- Cr2TaSe6 (space group C2/m): r2SCAN+rVV10 3d-projected local density of states at the Fermi level per eV per chromium atom 0.29, 5d-projected local density of states at the Fermi level per eV per tantalum atom 0.40, 4p-projected local density of states at the Fermi level per eV per selenium atom 0.31
- Y3Pd2Al9 (space group Immm): r²SCAN 4d-projected local density of states at the Fermi level per eV per yttrium atom 0.61, 4d-projected local density of states at the Fermi level per eV per palladium atom 0.17, 3p-projected local density of states at the Fermi level per eV per aluminum atom 0.16
- 4H-Cu (space group P63/mmc): r²SCAN 3d-projected local density of states at the Fermi level per eV per copper atom 0.099
- KEuZnTe3 (space group Cmcm): r2SCAN+rVV10 5d-projected local density of states at the Fermi level per eV per europium atom 0.069, 4f-projected local density of states at the Fermi level per eV per europium atom 1.71, 3d-projected local density of states at the Fermi level per eV per zinc atom 0.013, 5s-projected local density of states at the Fermi level per eV per tellurium atom 0.003, 5p-projected local density of states at the Fermi level per eV per tellurium atom 0.47
- Ni2Pt6Zn (space group P4_2/mnm): r²SCAN 3d-projected local density of states at the Fermi level per eV per nickel atom 1.10, 5d-projected local density of states at the Fermi level per eV per platinum atom 0.58, 3d-projected local density of states at the Fermi level per eV per zinc atom 0.014
- YbMnO4 (space group I4_1/amd): r2SCAN+U 5d-projected local density of states at the Fermi level per eV per ytterbium atom 0.009, 4f-projected local density of states at the Fermi level per eV per ytterbium atom 1.01, 3d-projected local density of states at the Fermi level per eV per manganese atom 0.15, 2p-projected local density of states at the Fermi level per eV per oxygen atom 0.097
- LaMnGa6 (space group P4/mmm): r²SCAN 5d-projected local density of states at the Fermi level per eV per lanthanum atom 0.27, 4f-projected local density of states at the Fermi level per eV per lanthanum atom 0.15, 3d-projected local density of states at the Fermi level per eV per manganese atom 0.47, 4s-projected local density of states at the Fermi level per eV per gallium atom 0.049, 4p-projected local density of states at the Fermi level per eV per gallium atom 0.20
- La3Pt8Ge3 (space group C2/m): r²SCAN 5d-projected local density of states at the Fermi level per eV per lanthanum atom 0.41, 4f-projected local density of states at the Fermi level per eV per lanthanum atom 0.061, 5d-projected local density of states at the Fermi level per eV per platinum atom 0.23, 4s-projected local density of states at the Fermi level per eV per germanium atom 0.056, 4p-projected local density of states at the Fermi level per eV per germanium atom 0.39
- Yb2MnSe4 (space group Fd-3m): r2SCAN+rVV10 5d-projected local density of states at the Fermi level per eV per ytterbium atom 0.039, 4f-projected local density of states at the Fermi level per eV per ytterbium atom 1.58, 3d-projected local density of states at the Fermi level per eV per manganese atom 0.073, 4p-projected local density of states at the Fermi level per eV per selenium atom 0.18
- V5RuGa2 (space group P-4m2): r²SCAN 3d-projected local density of states at the Fermi level per eV per vanadium atom 1.34, 4d-projected local density of states at the Fermi level per eV per ruthenium atom 0.36, 4s-projected local density of states at the Fermi level per eV per gallium atom 0.021, 4p-projected local density of states at the Fermi level per eV per gallium atom 0.27
- Y2CoNi (space group Amm2): r²SCAN 4d-projected local density of states at the Fermi level per eV per yttrium atom 0.57, 3d-projected local density of states at the Fermi level per eV per cobalt atom 0.46, 3d-projected local density of states at the Fermi level per eV per nickel atom 0.31
- Ca2Ni3RhSb4 (space group P-4m2): r²SCAN 3d-projected local density of states at the Fermi level per eV per calcium atom 0.35, 3d-projected local density of states at the Fermi level per eV per nickel atom 0.70, 4d-projected local density of states at the Fermi level per eV per rhodium atom 1.04, 5s-projected local density of states at the Fermi level per eV per antimony atom 0.072, 5p-projected local density of states at the Fermi level per eV per antimony atom 0.43
- VCrCoGa (space group F-43m): r²SCAN 3d-projected local density of states at the Fermi level per eV per vanadium atom 1.24, 3d-projected local density of states at the Fermi level per eV per chromium atom 0.91, 3d-projected local density of states at the Fermi level per eV per cobalt atom 1.57, 4s-projected local density of states at the Fermi level per eV per gallium atom 0.011, 4p-projected local density of states at the Fermi level per eV per gallium atom 0.085
- Mg3AuIn (space group C2/m): r²SCAN 5d-projected local density of states at the Fermi level per eV per gold atom 0.043, 5s-projected local density of states at the Fermi level per eV per indium atom 0.11, 5p-projected local density of states at the Fermi level per eV per indium atom 0.52
- Pd12Cu3Al (space group P4/mmm): r²SCAN 4d-projected local density of states at the Fermi level per eV per palladium atom 1.16, 3d-projected local density of states at the Fermi level per eV per copper atom 0.20, 3p-projected local density of states at the Fermi level per eV per aluminum atom 0.23
- LaAgGa (space group Pmma): r²SCAN 5d-projected local density of states at the Fermi level per eV per lanthanum atom 0.97, 4f-projected local density of states at the Fermi level per eV per lanthanum atom 0.10, 4d-projected local density of states at the Fermi level per eV per silver atom 0.048, 4s-projected local density of states at the Fermi level per eV per gallium atom 0.025, 4p-projected local density of states at the Fermi level per eV per gallium atom 0.46